- La2TaNbO8 (space group Cm): r2SCAN+D3(BJ) average high-frequency dielectric constant 4.854, polarization-averaged long-wavelength refractive index 2.203
- InPF6 (space group R-3m): r2SCAN meta-GGA vibrational frequency with the highest IR intensity 792 cm-1, intensity of the strongest IR band 1257 km/mol, IR intensity summed over all modes 2587 km/mol, wavenumber of the highest-lying longitudinal polar phonon 898 cm-1
- rhombohedral YNaTeS (space group R3m): HSE06 hybrid DFT computed band gap 1.87 eV
- body-centered cubic V, +0.75% strain applied along the [111] axis: DFT (PBEsol) ρλ figure of merit for c-axis transport 3.342 10⁻¹⁶ Ω m², strain energy 0.172 meV per atom, uniaxial normal stress (compression negative) 0.615 GPa
- Na3Rh2VS6 (space group C2/m): r2SCAN meta-GGA dNN(Rh–S) 2.41 Å, dNN(V–S) 2.46 Å, dNN(Na–S) 2.80 Å
- monoclinic Ti2La2SiO9 (space group C2/m), vacancy on the O sublattice (V_O), 8j site at (0.16, 0.26, 0.48), most favorable growth conditions for the defect: r2SCAN with HSE06 band edges (remark: further charges may be stable) formation energy in the +2 charge state with the Fermi level at the valence band maximum -6.58 eV
- orthorhombic C16H18O2 (space group Fdd2): r2SCAN+rVV10 energy above the hull (EAH) 162 meV per atom, E_coh 4.89 eV per atom, calculated density 1.26 g/cc
- glassy Al–Ta–Ti–O (13.2 at.% Al, 10.5 at.% Ta, 10.1 at.% Ti and 66.2 at.% O): r2SCAN+rVV10 (remark: a learned potential made the glass) harmonic cV at 100 K 0.164 J g⁻¹ K⁻¹, harmonic cV at 150 K 0.263 J g⁻¹ K⁻¹, harmonic cV at 200 K 0.345 J g⁻¹ K⁻¹, harmonic cV at 250 K 0.409 J g⁻¹ K⁻¹, harmonic cV at 300 K 0.458 J g⁻¹ K⁻¹, harmonic cV at 400 K 0.525 J g⁻¹ K⁻¹